DFT results

* C₅MoTi₃V [Cm]: r²SCAN conventional cell volume (20 atoms) 197.5 Å³
* AsBiSeTe₂ [R3m]: LDA conventional cell volume (hexagonal axes) 415.9 Å³, number of atoms in the cell 15
* Mo₄NbW₂ [C2/m]: SOGGA conventional cell volume (Z = 2) 218.7 Å³
* Cu2HgSiS4 [I-42m]: r²SCAN conventional cell volume 307.2 Å³, number of formula units Z 2, volume per atom 19.20 Å³
* YTaO4 [P21]: MACE-MPA-0 (machine-learned potential) conventional cell volume (Z = 2) 147.6 Å³
* FeScSi₃ [I4mm]: r²SCAN conventional cell volume 146.7 Å³, number of atoms in the cell 10
* AgSn₅ [Cmmm]: GGA-PBEsol (remark: doubtful: it relaxed to a cell whose proportions differ from the given one's by over 8%) conventional cell volume 296.9 Å³, number of atoms in the cell 12
* MoNbS₃Se [P3m1]: PBE+D3(BJ) conventional cell volume 111.2 Å³, number of formula units Z 1
* CN₂NbTi₂ [I4mm]: r²SCAN conventional cell volume 121.8 Å³, number of formula units Z 2
* Ge₂Pd [Pnnm]: r2SCAN+rVV10 conventional cell volume 104.2 Å³, number of atoms in the cell 6
* HfMo₂ [P6₃/mmc]: r²SCAN conventional cell volume 429.4 Å³, number of formula units Z 8
* Cu₃NiSr₃ [C2/m]: r²SCAN conventional cell volume (Z = 4) 697.8 Å³